| crystal | space group | system | functional | magnetic-ion character at the poorer band edge in DMFT, set to 0 if gapless or if a wide band determines the gap [%] |
|---|---|---|---|---|
| Mg3Mn2O5 | R-3m | double counting: following, bands: pbesol, kelvin: 600 | PBEsol+DMFT at 600 K | 0.00 |
| NbMn2 Laves phase | - | double counting: fixed, bands: pbesol, kelvin: 600 | PBEsol+DMFT at 600 K with a fixed double counting | 0.00 |
| ZrNb2Fe4Co | R3m | double counting: fixed, bands: pbesol, kelvin: 600 | PBEsol+DMFT at 600 K with a fixed double counting | 0.00 |
| ScCo2 | Fd-3m | - | PBEsol+DMFT at 600 K with a fixed double counting | 0.00 |
| VRuAs | Pnma | double counting: fixed, bands: pbesol, kelvin: 600 | PBEsol+DMFT at 600 K with a fixed double counting | 0.00 |
| H-phase Ti2AlC | - | - | PBEsol+DMFT at 600 K with a fixed double counting | 0.00 |
| Mg3VO4 | Pm-3m | double counting: following, bands: r2scan, kelvin: 600 | r²SCAN+DMFT at 600 K | 0.00 |
| KBaMn4P4 | Cmmm | - | r²SCAN+DMFT at 600 K with a fixed double counting | 0.00 |